Computed values

Crystal  Symmetry  Theory  Unit cell volume [Å³]  Number of atoms in the cell
NiS3  Pnnm  r2SCAN+rVV10  262.9  16